Computed values

LaWN$_{3}$ in #161, neutral vacancy on the N sublattice (VN) by DFT-r2SCAN -> change in net magnetic moment per vacancy 0.00 μ_B
LiSiBO$_{4}$ in #20, neutral vacancy on the Si sublattice (VSi) by DFT-r2SCAN -> change in net magnetic moment per vacancy 0.00 μ_B
BaSi$_{2}$B$_{2}$O$_{8}$ in #62, neutral vacancy on the Si sublattice (VSi) by DFT-r2SCAN -> change in net magnetic moment per vacancy 0.00 μ_B